First-principles data

Formula; Space group; System; Method; Remark; Intragranular κ_lat along the a axis (grain size 100 nm) [W/m·K]; κL ∥ b (within one 100 nm grain) [W/m·K]; κL ∥ c (within one 100 nm grain) [W/m·K]
Na2SrMgBi2; Pmc21, No. 26; at a temperature of 300 K; r2SCAN+rVV10; -; 0.82; 0.43; 0.68
Pr2ZrS5; Pnma; at 300 K; r²SCAN; -; 1.5; 2.4; 1.9
GaPSe2S2; P1, No. 1; at a temperature of 300 K; r2SCAN+rVV10; -; 2.9; 2.8; 3.5
HgGa4As4S; R3m, No. 160; at a temperature of 600 K; r²SCAN; -; 3.2; 3.2; 0.64
Sr2FeAlO6; P4/mmm, No. 123; at a temperature of 600 K; r2SCAN+U; "metallic, and in good metals electrons carry most of the heat; the lattice part leaves out scattering by electrons, so may be too high"; 3.6; 3.6; 2.7
SmRhO3; Pnma; at 300 K; r²SCAN; -; 5.8; 5.0; 4.7
CuMo2SbO8; C2/c, No. 15; at a temperature of 300 K; r²SCAN; -; 1.3; 1.6; 2.2
Mg30CdZnO32; P4/mmm, No. 123; at a temperature of 600 K; r²SCAN; -; 6.7; 6.7; 6.4